## Mg2Hf5O12 in P-1
r2SCAN meta-GGA results
unit cell volume: 219.3 Å³
number of formula units Z: 1

## γ-TiCu
PET-MAD-S 1.6 (machine-learned potential) results
unit cell volume: 56.55 Å³
number of formula units Z: 2

## Na3BaNiGe in P4/nmm
r2SCAN meta-GGA results
unit cell volume: 386.8 Å³
number of atoms in the cell: 12

## Rb2CO3 in P21/c
r2SCAN0 results
unit cell volume (24 atoms): 427.0 Å³

## Cs3KRb2S6 in Imm2
MACE-MPA-0 (machine-learned potential) results
unit cell volume: 973.6 Å³
number of atoms in the cell: 24

## Zr2CSb in P63/mmc
r2SCAN meta-GGA results
unit cell volume: 144.2 Å³
number of formula units Z: 2
volume per atom: 18.03 Å³

## Zr2SnB2 in P-6m2
DFT (PBEsol) results
unit cell volume: 73.90 Å³
number of atoms in the cell: 5

## Ru4Ga in I4/m
PET-OMat-S (machine-learned potential) results
unit cell volume (Z = 2): 139.7 Å³